cubic Mg2Sn by PBE+rVV10L → cell volume (12 atoms) 314.9 Å³, volume per atom 26.24 Å³
Sr3Cu2Ge3 in Cmcm, No. 63 by DFT (r2SCAN) → cell volume 787.5 Å³, number of atoms in the cell 32
Mo2NiB2H in P4/mbm, No. 127 by DFT (r2SCAN) → cell volume (Z = 2) 106.4 Å³
stannite Cu2ZnSiTe4 in I-42m by DFT (LDA) → cell volume 411.3 Å³, number of formula units Z 2
SnSi3O8 in P2/m, No. 10 by DFT-PBEsol → cell volume 106.5 Å³, number of formula units Z 1, volume per atom 8.876 Å³
KNaZn2P2 in P-3m1, No. 164 by DFT (r2SCAN) → cell volume 131.6 Å³, number of atoms in the cell 6
PuVSi3 in P6_3/mmc, No. 194 by DFT (r2SCAN) → cell volume 165.6 Å³, number of atoms in the cell 10
Li3CoN2 in P-4m2, No. 115 by DFT (r2SCAN) → cell volume 52.86 Å³, number of formula units Z 1, volume per atom 8.810 Å³